When Co substituting for Mn in Hf3Mn2Ir in P4/mmm (1 in 8) is calculated with PBEsol, the substitutional energy is -0.5 eV.
We ran SOGGA on Y incorporated on the Ba sublattice in BaFeO3 in No. 221 (1 in 7) (remark: doubtful: it includes the strain energy of another functional's geometry) and found that its substitutional energy is -2.3 eV.